DFT results

With r²SCAN, we obtain for Ce5YP6 in C2/m a unit cell volume of 610.1 Å³ and a number of atoms in the cell of 24.